DFT results

formula & symmetry & method & result \\
\hline
NpCeTl2Se4 & P2/m, monoclinic & r²SCAN+rVV10 & spacing between the uppermost valence band and the next one of like spin 0.00 eV; separation of the valence-band edges of the two spin channels 0.03 eV \\
V3Na2SeS6 & Amm2, orthorhombic & DFT-r2SCAN & spacing between the uppermost valence band and the next one of like spin 0.07 eV \\
USrCsBr6 & P-31c, trigonal & r²SCAN+U & spacing between the uppermost valence band and the next one of like spin 0.00 eV; separation of the valence-band edges of the two spin channels 2.59 eV \\
Sr2ScWO6 & P-1 & r²SCAN+U & spacing between the uppermost valence band and the next one of like spin 2.28 eV \\
Sr2CoWO6 & P-1 & r²SCAN+U & spacing between the uppermost valence band and the next one of like spin 0.01 eV \\
FeLaO3 & P4mm, tetragonal & r²SCAN+U & spacing between the uppermost valence band and the next one of like spin 0.00 eV \\
NiHgGe2O6 & C2/c, monoclinic & r²SCAN+U & spacing between the uppermost valence band and the next one of like spin 0.09 eV \\
SnCrSr2O6 & P4/mmm, tetragonal & r²SCAN+U & spacing between the uppermost valence band and the next one of like spin 0.13 eV \\